According to r2SCAN, a (001)-oriented surface of nickel phosphide Ni3P2 in C2/m (NiP termination above Ni) has a workfunction of 5.2 eV.

At the a dielectric-dependent hybrid + SOC level, the interface of La0.5Y0.5ScO3 with BiLuO3, (001) orientation, at the in-plane lattice constant of SrZr0.75Ti0.25O3 shows a VBO (La0.5Y0.5ScO3 − BiLuO3) of -1.042 eV, a theoretical bandgap of La0.5Y0.5ScO3 of 6.169 eV and a theoretical bandgap of BiLuO3 of 3.555 eV.

At the r2SCAN level, dhcp Co shows a theoretical electronic band gap of 0.0 eV. When Co (A1, Fm-3m) is measured, the band gap is 0 eV (metallic, no gap).

According to r2SCAN, MgCu5Zn2 in P4/mmm has an absorptive part of the interband relative permittivity at 3 eV of 9.6 and an absorptive part of the interband relative permittivity at 5 eV of 5.5.

According to r2SCAN, the potassium lanthanum actinium oxide K2LaAcO4 in P2/m has a stiffness coefficient c11 of 157 GPa, a stiffness coefficient c12 of 56.0 GPa, a stiffness coefficient c13 of 30.9 GPa, a stiffness coefficient c22 of 154 GPa, a stiffness coefficient c23 of 31.2 GPa and a stiffness coefficient c33 of 84.7 GPa.

According to r²SCAN+SOC, Ta6IrRh intermetallic in Pm-3 has a theoretical electronic band gap of 0.0 eV.

At the MACE-MPA-0 (machine-learned potential) level, Cu2CdGeSTe3 in Cm shows a V/N of 27 Å³/atom.

According to HSE06, CuNb2Sb3 in P-4m2 (remark: without LO-TO splitting) has a highest phonon wavenumber at q = 0 (without LO–TO splitting) of 230 cm-1.

At the r²SCAN+rVV10 level, La2Sb in P4/nmm shows a d ln μ/d ln V of the magnetic moment μ of 0.32 and a hydrostatic bulk modulus of 54.2 GPa.

According to r2SCAN, In6NP4As in P3m1 has a V/N of 24 Å³/atom.

According to r2SCAN, the zirconium gold germanide ZrAuGe in Pnma has a size of the Ge NMR quadrupolar coupling CQ of 37.6 MHz and a highest pure quadrupole resonance frequency of germanium of 6.18 MHz.

According to r2SCAN, BaSrAgZn intermetallic in Amm2 has a ħω_p (intraband, unscreened) of 3.31 eV, a lowest of the three principal unscreened plasma energies of 2.36 eV, a position of the lowest plasmon resonance of 7.65 eV, a −Re(ε)/Im(ε) at a wavelength of 633 nm of 1.2, a total solar absorptance of an opaque surface of 34 % and a light transmittance τv of a 10 nm layer of 50 %.

At the r²SCAN0 level, LuMoO4 in P-1 shows an ε_inf of 4.65, a minimum optical phonon frequency at q = 0 of 115 cm-1 and a highest zone-centre phonon wavenumber with the longitudinal-optical (LO) correction of 901 cm-1.

According to r²SCAN+U, ordered Sr0.5Ca3.5Mn3TiO11 in P1 has a N_4d(EF) of Sr in states/(eV·Sr atom) of 0.007, a N_3d(EF) of Ca in states/(eV·Ca atom) of 0.003, a N_3d(EF) of Mn in states/(eV·Mn atom) of 0.15, a N_3d(EF) of Ti in states/(eV·Ti atom) of 0.007 and a N_2p(EF) of O in states/(eV·O atom) of 0.027.

At the PBEsol level, ScTiRu intermetallic in P-62m (remark: without LO-TO splitting) shows a highest phonon wavenumber at q = 0 (without LO–TO splitting) of 293 cm-1.

According to r2SCAN, K2Na3AuO4 in C2/m has a pressure coefficient of the band gap dE_g/dP of 54.4 meV/GPa, a theoretical derivative of the band gap with respect to ln V of -2.63 eV, a theoretical change in the smallest direct energy gap per unit volumetric strain of -1.23 eV and a hydrostatic bulk modulus of 48.3 GPa.

At the r2SCAN level, K2SrVB5O12 in P21 shows an E above hull of 0.0 meV atom⁻¹, a cohesive energy of 6.19 eV per atom and a mass density of 2.80 g/cc.

According to PBEsol, a (100)-oriented surface of titanium vanadium nitride Ti7VN8 in Fm-3m has a surface energy of 1.5 J/m^2.

According to r2SCAN, Cu2AgAu6 intermetallic in C2/m has a bulk elastic modulus of 147 GPa.

According to r²SCAN with HSE06 band edges, an AuGa2/6H-SiC (000-1) stack (remark: this method failed its lab check) has an n-type Schottky barrier of 2.17 eV and a p-type Schottky barrier of 0.74 eV.

According to r2SCAN, wurtzite-stannite Cu2ZnGeS4 has a lattice thermal conductivity along the most conductive direction at 300 K (BTE, r2SCAN) of 9.23 W/m-K.

At the r2SCAN level, the 119Sn Mössbauer effect in La2AuSn intermetallic in Amm2 shows an isomeric shift of Sn referred to CaSnO3 or SnO2 of 1.89 mm/s, a Sn quadrupole splitting of 0.75 mm/s, a Vzz(Sn) of -8.39 ×10²¹ V/m² and an asymmetry parameter η of the Sn EFG tensor of 0.70.

At the r²SCAN+rVV10 level, Li3LaPo3 in R-3 shows an avg. Bader charge (Li) of 0.88 e, an avg. Bader charge (La) of 1.68 e and an avg. Bader charge (Po) of -1.44 e.

According to r²SCAN+U, the cesium strontium plutonium oxide Cs2Sr2PuO6 in C2/m has a Cs 5p orbital occupancy per atom of 5.9, a cesium 5p band centre (filled states only, valence band top at zero) of -8.39 eV, a Pu 6d orbital occupancy per atom of 1.6, a plutonium 6d band centre (filled states only, valence band top at zero) of -3.18 eV, a Pu 5f orbital occupancy per atom of 4.7 and a plutonium 5f band centre (filled states only, valence band top at zero) of -1.95 eV.

At the r2SCAN level, the cadmium indium fluoride CdIn2F8 in C2/m shows an electron m* at 6° relative to [10−1] of 0.42 mₑ, a b-axis electron effective mass of 0.47 mₑ and an effective electron mass at 22° to the ab-plane normal of 0.49 mₑ.

According to r2SCAN, B19 TiPt (uniaxially strained by +1.5% along [001]) (remark: without LO-TO splitting) has a highest phonon wavenumber at q = 0 (without LO–TO splitting) of 258 cm-1.

According to r2SCAN, V4MoRu3 intermetallic in Pmmm has a bulk elastic modulus of 254 GPa.

According to r2SCAN, Tl3VO4 in Imm2 has a V/N of 20 Å³/atom.

At the r²SCAN+rVV10 with HSE06 band edges level, S(i) in YPSe3S in P-1 (at the chemical potential limit most favorable to the defect) (remark: further charges may be stable) shows a ΔHf (EF = E_VBM + Eg/2) of 0.86 eV.

According to LDA, MgAg2TiSe4 in I-4 has a relative permittivity εr (electronic contribution, averaged over directions) of 9.020 and a static refractive index n(0) averaged over directions of 3.003.

At the r2SCAN level, HoAl3(BO3)4 in R32 shows a bulk elastic modulus of 207 GPa.

At the r2SCAN level, the yttrium tin sulfide Y2SnS in R3m shows a Vzz(Sn) of -30.5 ×10²¹ V/m², an asymmetry parameter η of the Sn EFG tensor of 0.00, a Vzz(S) of -0.17 ×10²¹ V/m², an asymmetry parameter η of the S EFG tensor of 0.00, a size of the S NMR quadrupolar coupling CQ of 0.292 MHz and a highest pure quadrupole resonance frequency of sulfur of 0.146 MHz.